Computed values

Within DFT-r2SCAN, Cs3Sr(BO3)2 (P-3m1, trigonal) is found to have a volume of the conventional unit cell (12 atoms) of 232.9 Å³ and a volume per atom of 19.41 Å³. Within DFT-HSE06, In3YSb2Te6 (Cm, monoclinic) is found to have a volume of the conventional unit cell (Z = 2) of 822.6 Å³. Rb2MgBeF6 (Fm-3m, cubic) was studied in DFT-r2SCAN, where its volume of the conventional unit cell equals 481.6 Å³ and its number of atoms in the cell equals 40. Within DFT-r2SCAN, LaSeS (P2_1/c, monoclinic) is found to have a volume of the conventional unit cell (12 atoms) of 301.6 Å³. Within DFT-PBEsol, W2CrRuN4 (P3m1, trigonal) is found to have a volume of the conventional unit cell of 75.59 Å³ and a number of atoms in the cell of 8. Within PET-OMat-S (machine-learned potential), NiPt3Ag2Cu2Al8 (Fmm2, orthorhombic) is found to have a volume of the conventional unit cell of 953.0 Å³ and a number of formula units Z of 4. Within PET-OMat-S+D3(BJ) (machine-learned potential), BiSb3Te6 (Pm, monoclinic) is found to have a volume of the conventional unit cell (10 atoms) of 324.5 Å³ and a volume per atom of 32.45 Å³. Within HSEsol, Li3TaSe4 (I-42m, tetragonal) is found to have a volume of the conventional unit cell of 390.7 Å³ and a number of formula units Z of 2.